Within HSE06+SOC, conduction electrons in monoclinic Ba<sub>3</sub>V<sub>4</sub>O<sub>13</sub> in C2/c (remark: The electrons are so heavy that they may hop rather than move in bands, which the calculation assumes) is found to have a highest power factor over relaxation time (300 K) of 1.9 ×10¹⁰ W/(m K² s), a highest power factor over relaxation time (600 K) of 1.2 ×10¹⁰ W/(m K² s) and a highest power factor over relaxation time (900 K) of 0.96 ×10¹⁰ W/(m K² s).
Within DFT-r2SCAN, hexagonal MgReC<sub>2</sub> in P6<sub>3</sub>/mmc is found to have a root-mean-square Fermi velocity of 3.61 10⁵ m/s, a plasma frequency along a of 4.27 eV, a plasma frequency along b of 4.27 eV and a plasma frequency along c of 3.63 eV.
Within DFT-r2SCAN, a self-trapped electron in InAl2P3 in Cc (remark: no self-trapped carrier was found) is found to have a trapping energy of 0.00 eV.
Within DFT-PBEsol, orthorhombic aluminum arsenate (AlAsO<sub>4</sub>) in Cmmm is found to have a lowest optical phonon at the zone centre (negative if imaginary) of 165.7 cm⁻¹, a mean electronic relative permittivity of 4.095 and a long-wavelength refractive index (mean over directions) of 2.024. As measured, AlAsO4 (trigonal, P3121) has a refractive index of 1.596 (at 589.6 nm).
alpha-Sn2P2O7 in P21/c was studied in DFT-HSE06, where its electronic permittivity equals 3.26, its refractive index equals 1.81, its birefringence equals 0.036, its reflectance below the gap equals 0.083 and its electronic polarisability equals 17.5 Å³ per formula unit.
Within DFT-r2SCAN, tetragonal MgMn<sub>4</sub>Pd<sub>15</sub> in P4/mmm is found to have an electrons per atom (filled shells, Mn 3d) of 5.4, a band centre from the Fermi level (filled shells, Mn 3d) of -2.95 eV, an electrons per atom (filled shells, Pd 4d) of 9.4 and a band centre from the Fermi level (filled shells, Pd 4d) of -2.66 eV.
Within r2SCAN+rVV10, rhombohedral MnHf<sub>3</sub>Se<sub>8</sub> in R-3m is found to have an exfoliation energy of 17.6 meV/Å², an exfoliation energy of 69 meV/atom, an exfoliation energy from a better stacking of 19.3 meV/Å², a layer states at Fermi level of 0.16 per eV per atom and a layer band overlap of 0.16 eV.
orthorhombic RbKBa<sub>5</sub>Nb<sub>8</sub>O<sub>26</sub> in Imm2 was studied in DFT-r2SCAN, where its formation energy equals -3.05 eV/atom.